Calculated properties

Pd4Ag2AlZn (P4/mmm) / optB86b-vdW / density of electronic states g(E) within roughly 0.2 eV on either side of the Fermi level 0.268 states/eV per atom
Sn$_{3}$AuNb$_{12}$ (Pmmm) / r2SCAN / total magnetic moment per atom 0.03 μB per atom
La$_{2}$MgSrO$_{5}$ (Immm) / PBEsol+D3 / hole effective mass (harmonic mean over directions) 1.477 mₑ
AgCd2AlS4 (I-42m), Cd vacancy / r2SCAN with HSE06 band edges / number of unpaired electrons in the +2 charge state 0.00 / number of unpaired electrons in the 0 charge state 0.00 / number of unpaired electrons in the -1 charge state 1 / number of unpaired electrons in the -2 charge state 0.00